K3MgBiCN2 (space group P3m1) | r2SCAN+rVV10 | total spin moment per formula unit: 0.00 μB
Fe3CoPdIr (space group P3m1) | MS-PBEl (remark: another spin order may be lower) | total spin moment per formula unit: 10.96 μB
Nb3Fe3C (space group Fd-3m) | DFT-PBEsol (remark: the magnetic order is undecided) | total spin moment per formula unit: 0.55 μB
Ba2Cu2ThSe5 (space group C2/m) | r2SCAN+rVV10 | total spin moment per formula unit: 0.00 μB
V3PdSb3 (space group C2/c) | r2SCAN+rVV10 | total spin moment per formula unit: 1.00 μB
Co3AsP (space group Amm2) | r2SCAN+rVV10 | total spin moment per formula unit: 0.00 μB
mercury(II) metavanadate (HgV2O6) (space group C2/m) | r2SCAN+D4 | total spin moment per formula unit: 0.00 μB
Ca2BiO2(AsO4) (space group Cmc2_1) | r2SCAN+rVV10 | total spin moment per formula unit: 0.00 μB
TaSeBr (space group R3m) | vdW-DF-cx | total spin moment per formula unit: 0.00 μB
Sr3TiFe2O9 (space group P4/mmm) | rSCAN | total spin moment per formula unit: 7.96 μB
LiPHF5 (space group P-1) | DFT-r2SCAN | total spin moment per formula unit: 0.00 μB
YCo4B3C (space group P2_1/m) | DFT-PBE | total spin moment per formula unit: 0.00 μB
WNiP (space group P-62m) | DFT-r2SCAN | total spin moment per formula unit: 0.00 μB
Y4Mg3Pt2 (space group P2/m) | DFT-r2SCAN | total spin moment per formula unit: 0.00 μB
InMoO3 (space group C2/m) | r2SCAN+rVV10 | total spin moment per formula unit: 0.00 μB
Na2Fe2Ru2O9 (space group P-3c1) | DFT-r2SCAN | total spin moment per formula unit: 0.00 μB